Ca2Rh3PdGe4 (space group P-4m2) by r²SCAN -> Ca 3d contribution to N(EF) in states per eV per Ca atom 0.44, Rh 4d contribution to N(EF) in states per eV per Rh atom 0.70, Pd 4d contribution to N(EF) in states per eV per Pd atom 0.41, Ge 4s contribution to N(EF) in states per eV per Ge atom 0.056, Ge 4p contribution to N(EF) in states per eV per Ge atom 0.55
Ag4ZnGa7 (space group P-3m1) by r²SCAN -> Ag 4d contribution to N(EF) in states per eV per Ag atom 0.061, Zn 3d contribution to N(EF) in states per eV per Zn atom 0.012, Ga 4s contribution to N(EF) in states per eV per Ga atom 0.099, Ga 4p contribution to N(EF) in states per eV per Ga atom 0.30
Rh2CuZn3 (space group P4/mmm) by r²SCAN -> Rh 4d contribution to N(EF) in states per eV per Rh atom 0.40, Cu 3d contribution to N(EF) in states per eV per Cu atom 0.049, Zn 3d contribution to N(EF) in states per eV per Zn atom 0.012
CaRhAl (space group Pnma) by r²SCAN -> Ca 3d contribution to N(EF) in states per eV per Ca atom 0.27, Rh 4d contribution to N(EF) in states per eV per Rh atom 0.40, Al 3p contribution to N(EF) in states per eV per Al atom 0.52
Sr2Pt3AuIn4 (space group P-4m2) by r²SCAN -> Sr 4d contribution to N(EF) in states per eV per Sr atom 0.39, Pt 5d contribution to N(EF) in states per eV per Pt atom 0.24, Au 5d contribution to N(EF) in states per eV per Au atom 0.081, In 5s contribution to N(EF) in states per eV per In atom 0.083, In 5p contribution to N(EF) in states per eV per In atom 0.49
Mg2Pd2In (space group Immm) by r²SCAN -> Pd 4d contribution to N(EF) in states per eV per Pd atom 0.16, In 5s contribution to N(EF) in states per eV per In atom 0.071, In 5p contribution to N(EF) in states per eV per In atom 0.67
Ca2AgSn (space group Fm-3m) by r²SCAN -> Ca 3d contribution to N(EF) in states per eV per Ca atom 0.43, Ag 4d contribution to N(EF) in states per eV per Ag atom 0.046, Sn 5s contribution to N(EF) in states per eV per Sn atom 0.012, Sn 5p contribution to N(EF) in states per eV per Sn atom 0.68
ScZnGa4 (space group Immm) by r²SCAN -> Sc 3d contribution to N(EF) in states per eV per Sc atom 0.51, Zn 3d contribution to N(EF) in states per eV per Zn atom 0.010, Ga 4s contribution to N(EF) in states per eV per Ga atom 0.046, Ga 4p contribution to N(EF) in states per eV per Ga atom 0.21